Calculated properties

r²SCAN+rVV10 shifted to the HSE06 gap run on orthorhombic Ca2SnS4 (space group #62) finished: a-axis refractive index at 589 nm = 2.19, refractive index for 589 nm light polarised parallel to the b-axis = 2.19, n_c(589 nm) = 2.30